Calculated properties

Ti12Al4C7P in P-3m1, No. 164 (intermediate pair) was studied in r²SCAN, where its minimum P–P separation equals 4.633 angstrom.

Within r²SCAN, Be8PO7 in Cc, No. 9 (intermediate pair) is found to have a minimum P–P separation of 3.910 angstrom.